First-principles data

ErTmF6 (erbium thulium fluoride) (Fm-3m, No. 225) / HSE (remark: 4f levels left out) / calculated least direct gap: 9.28 eV